Simulation summary

## cubic Cu1 In1 La2 [#225]
MACE-MPA-0 (machine-learned potential) results
longitudinal speed of sound in a polycrystal: 3.189 km/s
transverse speed of sound in a polycrystal: 1.486 km/s
elastic Debye temperature: 163.5 K